Within r2SCAN+rVV10, amorphous Si54B34C12 at 2.315 g/cm³ (remark: a learned potential made the glass) is found to have a minimum thermal conductivity at 300 K (Cahill-Pohl model) of 1.3 W/m·K, a glass-limit thermal conductivity from Cahill's formula for T ≫ ΘD of 1.8 W/m·K, a vL of 8.55 km s⁻¹ and a transverse acoustic velocity of 5.10 km s⁻¹. Within r2SCAN+rVV10, zirconium bismuth titanium hafnium oxide glass (Zr0.58Bi0.19Ti0.16Hf0.07O1.905) (remark: a learned potential made the glass) is found to have a minimum thermal conductivity at 300 K (Cahill-Pohl model) of 0.92 W/m·K, a glass-limit thermal conductivity from Cahill's formula for T ≫ ΘD of 1.0 W/m·K, a vL of 5.06 km s⁻¹ and a transverse acoustic velocity of 2.64 km s⁻¹. ZTO glass (Zn:Sn = 56:44) was studied in r2SCAN+rVV10 (remark: a learned potential made the glass), where its minimum thermal conductivity at 300 K (Cahill-Pohl model) equals 0.95 W/m·K, its glass-limit thermal conductivity from Cahill's formula for T ≫ ΘD equals 1.1 W/m·K, its vL equals 5.14 km s⁻¹ and its transverse acoustic velocity equals 2.59 km s⁻¹. Sb-S-Se glass (34 at.% S and 27 at.% Se, balance Sb) was studied in r2SCAN+rVV10 (remark: a learned potential made the glass; its conductivities tend to be high), where its minimum thermal conductivity at 300 K (Cahill-Pohl model) equals 0.31 W/m·K, its glass-limit thermal conductivity from Cahill's formula for T ≫ ΘD equals 0.31 W/m·K, its vL equals 2.49 km s⁻¹ and its transverse acoustic velocity equals 1.37 km s⁻¹. Within r2SCAN+rVV10, (Hf0.74Ti0.26)O2 glass (remark: a learned potential made the glass) is found to have a minimum thermal conductivity at 300 K (Cahill-Pohl model) of 0.96 W/m·K, a glass-limit thermal conductivity from Cahill's formula for T ≫ ΘD of 1.1 W/m·K, a vL of 4.96 km s⁻¹ and a transverse acoustic velocity of 2.56 km s⁻¹. Within r2SCAN+rVV10, Si0.464B0.536:H glass (16 at.% H, mass density 1.946 g cm⁻³) (remark: a learned potential made the glass) is found to have a minimum thermal conductivity at 300 K (Cahill-Pohl model) of 1.3 W/m·K, a glass-limit thermal conductivity from Cahill's formula for T ≫ ΘD of 1.6 W/m·K, a vL of 7.55 km s⁻¹ and a transverse acoustic velocity of 4.48 km s⁻¹. silicon lithium oxide glass (Si0.72Li0.28O1.58) was studied in r2SCAN+rVV10 (remark: a learned potential made the glass), where its minimum thermal conductivity at 300 K (Cahill-Pohl model) equals 1.0 W/m·K, its glass-limit thermal conductivity from Cahill's formula for T ≫ ΘD equals 1.2 W/m·K, its vL equals 5.51 km s⁻¹ and its transverse acoustic velocity equals 3.36 km s⁻¹. Within r2SCAN+rVV10, aluminum lanthanum titanium oxide glass (Al0.73La0.16Ti0.11O1.555) (remark: a learned potential made the glass) is found to have a minimum thermal conductivity at 300 K (Cahill-Pohl model) of 1.2 W/m·K, a glass-limit thermal conductivity from Cahill's formula for T ≫ ΘD of 1.5 W/m·K, a vL of 6.62 km s⁻¹ and a transverse acoustic velocity of 3.61 km s⁻¹. Sn-Zn-W-O glass (cation ratio Sn:Zn:W = 77:13:10) was studied in r2SCAN+rVV10 (remark: a learned potential made the glass), where its minimum thermal conductivity at 300 K (Cahill-Pohl model) equals 0.90 W/m·K, its glass-limit thermal conductivity from Cahill's formula for T ≫ ΘD equals 1.0 W/m·K, its vL equals 4.86 km s⁻¹ and its transverse acoustic velocity equals 2.54 km s⁻¹. Within r2SCAN+rVV10, Si0.289C0.373N0.337:H glass (17 at.% H, mass density 2.571 g cm⁻³) (remark: a learned potential made the glass) is found to have a minimum thermal conductivity at 300 K (Cahill-Pohl model) of 1.7 W/m·K, a glass-limit thermal conductivity from Cahill's formula for T ≫ ΘD of 2.6 W/m·K, a vL of 9.79 km s⁻¹ and a transverse acoustic velocity of 5.63 km s⁻¹. Si30.4Y8.9Al3O16.2N41.6 glass was studied in r2SCAN+rVV10 (remark: a learned potential made the glass), where its minimum thermal conductivity at 300 K (Cahill-Pohl model) equals 1.3 W/m·K, its glass-limit thermal conductivity from Cahill's formula for T ≫ ΘD equals 1.7 W/m·K, its vL equals 7.68 km s⁻¹ and its transverse acoustic velocity equals 4.31 km s⁻¹. amorphous Bi54La26Hf20 oxide was studied in r2SCAN+rVV10 (remark: a learned potential made the glass), where its minimum thermal conductivity at 300 K (Cahill-Pohl model) equals 0.53 W/m·K, its glass-limit thermal conductivity from Cahill's formula for T ≫ ΘD equals 0.55 W/m·K, its vL equals 3.16 km s⁻¹ and its transverse acoustic velocity equals 1.70 km s⁻¹.